When zinc-blende BeS [F-43m] is calculated with the study of doping limits (r2SCAN, against HSE06's band edges), the CBM energy minus n-type Fermi-level pinning energy is 0.08 eV.
We ran the study of doping limits (r2SCAN, against HSE06's band edges) on AgBi3S5 [C2/m] and found that its CBM energy minus n-type Fermi-level pinning energy is 0.31 eV, its Fermi-level limit for hole doping, measured upward from the top of the valence band is 0.43 eV and its higher of the two doping limits, each measured into the gap from its band edge is 0.43 eV.
We ran the study of doping limits (r2SCAN, against HSE06's band edges) on AgI [F-43m] and found that its CBM energy minus n-type Fermi-level pinning energy is 1.21 eV, its Fermi-level limit for hole doping, measured upward from the top of the valence band is -0.24 eV and its lesser of the p-type doping limit above E_V and the n-type doping limit below E_C is -0.24 eV.
When AgAlGeTe4 [I-4] is calculated with the study of doping limits (r2SCAN, against HSE06's band edges), the CBM energy minus n-type Fermi-level pinning energy is 0.08 eV and the Fermi-level limit for hole doping, measured upward from the top of the valence band is 0.35 eV.